Calculated properties

formula & symmetry & system & theory & result \\
\hline
Rb5Li6B11O22 & C2 & on the r2SCAN structure & HISS & calculated smallest direct gap 7.11 eV \\
tetragonal HfCu$_4$Se$_4$ & I$\bar{4}$2m, no. 121 & - & HSE06 hybrid DFT & calculated smallest direct gap 2.44 eV \\
tetragonal ScAuBa$_2$O$_4$ & P4/mmm, no. 123 & - & HSE06 hybrid DFT & calculated smallest direct gap 3.10 eV; calculated band gap with SOC 2.90 eV; calculated smallest same-k valence-to-conduction gap with SOC 3.03 eV \\
ZrVO4 & I41/a & - & r²SCAN+U & calculated smallest direct gap 0.64 eV \\